When In2PbGeTe2 (space group Cm, No. 8) is calculated with r2SCAN+D3(BJ), the unit cell volume (Z = 2) is 414.6 Å³ and the volume per atom is 34.55 Å³.